First-principles data

Formula	Space group	Theory	Result
Tl3TaSe4	I-43m	HSE06 with spin-orbit coupling	HSE06 conduction-band-edge Rashba constant 0.00 eV Å; valley splitting at the valence band maximum (HSE06) 0.000 meV; E$_{g}$^dir − E$_{g}$ (HSE06+SOC) 0.12 eV
K$_{2}$Zn$_{2}$SbP	Pmm2	HSE06 with spin-orbit coupling	HSE06 conduction-band-edge Rashba constant 0.14 eV Å; single-axis share of the spin texture at the conduction band minimum in HSE06 94 %; overall single-axis fraction of the CBM spin texture (HSE06) 94 %; valley splitting at the valence band maximum (HSE06) 0.000 meV; E$_{g}$^dir − E$_{g}$ (HSE06+SOC) 0.09 eV